Calculated properties

1. RbAlAs2O7 in P-1, holes: HSE06 with spin–orbit coupling (remark: The holes are so heavy that they may hop rather than move in bands, which the calculation assumes) Seebeck coefficient at 900 K (doping 1e+18 per cm³) 792 μV/K, Seebeck coefficient at 900 K (doping 1e+19 per cm³) 593 μV/K, Seebeck coefficient at 900 K (doping 1e+20 per cm³) 394 μV/K, Seebeck coefficient at 900 K (doping 1e+21 per cm³) 194 μV/K
2. Y2AgAuO4 in P-6m2, electron transport: HSE06 with spin–orbit coupling Seebeck coefficient at 900 K (doping 1e+18 per cm³) -693 μV/K, Seebeck coefficient at 900 K (doping 1e+19 per cm³) -495 μV/K, Seebeck coefficient at 900 K (doping 1e+20 per cm³) -304 μV/K, Seebeck coefficient at 900 K (doping 1e+21 per cm³) -147 μV/K
3. HgO in P3221, electrons: r²SCAN with spin–orbit coupling Seebeck coefficient at 900 K (doping 1e+18 per cm³) -683 μV/K, Seebeck coefficient at 900 K (doping 1e+19 per cm³) -486 μV/K, Seebeck coefficient at 900 K (doping 1e+20 per cm³) -287 μV/K, Seebeck coefficient at 900 K (doping 1e+21 per cm³) -94 μV/K
4. CaAl2Ge2 in P-3m1, mobile holes (h⁺): r²SCAN with spin–orbit coupling (remark: The undoped crystal's own electrons and holes change the coefficient by 10 μV/K or more up to 10²⁰ per cm³ at 300 K, up to 10²⁰ at 600 K and up to 10²⁰ at 900 K, and the second set's often at heavier doping and lower temperature too. Those values, of which some even have their sign reversed, hang on the overlap, and on giving electrons and holes the same relaxation time. r2SCAN can close a real gap. HSE06 gives these bands no gap) Seebeck coefficient at 900 K (doping 1e+18 per cm³) -68 μV/K, Seebeck coefficient at 900 K (doping 1e+19 per cm³) -66 μV/K, Seebeck coefficient at 900 K (doping 1e+20 per cm³) -37 μV/K, Seebeck coefficient at 900 K (doping 1e+21 per cm³) 71 μV/K
5. Ca4LuO(BO3)3 in Cm, electrons: r²SCAN with spin–orbit coupling Seebeck coefficient at 900 K (doping 1e+18 per cm³) -587 μV/K, Seebeck coefficient at 900 K (doping 1e+19 per cm³) -390 μV/K, Seebeck coefficient at 900 K (doping 1e+20 per cm³) -203 μV/K, Seebeck coefficient at 900 K (doping 1e+21 per cm³) -65 μV/K
6. Mg4Te3S in Pmn2_1, electron transport: r²SCAN with spin–orbit coupling Seebeck coefficient at 900 K (doping 1e+18 per cm³) -464 μV/K, Seebeck coefficient at 900 K (doping 1e+19 per cm³) -273 μV/K, Seebeck coefficient at 900 K (doping 1e+20 per cm³) -135 μV/K
7. Al2SiS in I-42d, mobile holes (h⁺): r²SCAN with spin–orbit coupling Seebeck coefficient at 900 K (doping 1e+18 per cm³) 808 μV/K, Seebeck coefficient at 900 K (doping 1e+19 per cm³) 615 μV/K, Seebeck coefficient at 900 K (doping 1e+20 per cm³) 418 μV/K, Seebeck coefficient at 900 K (doping 1e+21 per cm³) 229 μV/K
8. ZnGaAlTe4 in I-4, holes: HSE06 with spin–orbit coupling Seebeck coefficient at 900 K (doping 1e+18 per cm³) 636 μV/K, Seebeck coefficient at 900 K (doping 1e+19 per cm³) 438 μV/K, Seebeck coefficient at 900 K (doping 1e+20 per cm³) 248 μV/K, Seebeck coefficient at 900 K (doping 1e+21 per cm³) 98 μV/K